First-principles data

## C4H7AsO2S2 [Fdd2]
r2SCAN+rVV10 results
cell volume (Z = 16): 2668 Å³

## Ga3AlN2P2 [Cm]
LDA results
cell volume (16 atoms): 238.7 Å³

## RuCoAl2 [Fm-3m, #225]
GGA-PBEsol results
cell volume: 196.4 Å³
number of atoms in the cell: 16

## Fe5Pt3 [Im-3m, #229]
MACE-MPA-0 (machine-learned potential) results
cell volume (16 atoms): 220.9 Å³

## AgCuAlGaTe4 [I-4, #82]
SCAN results
cell volume (Z = 2): 455.9 Å³
volume per atom: 28.49 Å³

## NaCd2 [Fd-3m]
GGA-PBE results
cell volume: 616.5 Å³
number of atoms in the cell: 24
volume per atom: 25.69 Å³

## Rb3AuSn4 [Pmmn]
r²SCAN results
cell volume (16 atoms): 636.8 Å³
volume per atom: 39.80 Å³

## In4HfRu(BO3)6 [P-1, #2]
r²SCAN results
cell volume (30 atoms): 309.3 Å³
volume per atom: 10.31 Å³

## PdHg2 [P4/mmm, #123]
r2SCAN+rVV10 results
cell volume: 65.31 Å³
number of formula units Z: 1
volume per atom: 21.77 Å³

## Na2ScBiSe2S2 [P2/m, #10]
vdW-DF-cx results
cell volume: 186.9 Å³
number of atoms in the cell: 8

## LaCuSi [P63/mmc, #194]
HSE results
cell volume: 129.5 Å³
number of atoms in the cell: 6

## Ga3PAs2 [Pmm2, #25]
GFN1-xTB (tight binding) results
cell volume (12 atoms): 281.7 Å³

## CdHgZn2Te4 [P3m1, #156]
r²SCAN results
cell volume: 255.3 Å³
number of atoms in the cell: 8

## strontium phosphide (Sr3P2) [I-42d, #122]
r2SCAN+rVV10 results
cell volume: 2402 Å³
number of formula units Z: 16

## NpOs2Si2 [I4/mmm, #139]
GGA-PBEsol results
cell volume: 162.4 Å³
number of atoms in the cell: 10
volume per atom: 16.24 Å³

## La2ThSnS3 [Cc, #9]
r2SCAN+rVV10 results
cell volume (Z = 4): 707.8 Å³
volume per atom: 25.28 Å³

## KLaHf2O6 [Amm2]
MACE-MPA-0 (machine-learned potential) results
cell volume: 282.2 Å³
number of atoms in the cell: 20
volume per atom: 14.11 Å³

## Cs2GaAlS4 [C2]
GGA-PBE results
cell volume (16 atoms): 525.0 Å³

## Sb4Te3SeBr4 [P3m1, #156]
MACE-MPA-0+D3(BJ) (machine-learned potential) results
cell volume (Z = 1): 397.6 Å³
volume per atom: 33.13 Å³

## Mg2STe [P3m1, #156]
PET-MAD-S 1.6+D3(BJ) (machine-learned potential) results
cell volume: 109.0 Å³
number of atoms in the cell: 4

## ilmenite-type zinc metagermanate
optPBE-vdW results
cell volume (hexagonal axes, Z = 6): 311.4 Å³

## chlorothiazide form I (C7H6ClN3O4S2)
PET-OMAD-S+D3(BJ) (machine-learned potential) results
cell volume (Z = 1): 253.7 Å³

## HT-LCO
r²SCAN results
cell volume (hexagonal axes, Z = 3): 95.28 Å³
volume per atom: 7.940 Å³

## iron (Fe) [R-3m, #166]
GGA-PBEsol results
cell volume (hexagonal axes, 9 atoms): 88.43 Å³
volume per atom: 9.825 Å³